Compound, Symmetry, Method, Layer thickness z_max − z_min from atomic coordinates [Å], Relaxation strain of the exfoliated layer [%], Interlayer distance in the bulk crystal [Å], Minimum interlayer atom–atom distance [Å]
SrIrGe, P4/nmm, r²SCAN+rVV10, 5.10, -0.3, 8.27, 4.30
Pb4Bi2Te2Se5, "R-3m, no. 166", r²SCAN+rVV10, 21.44, -0.2, 24.50, 3.98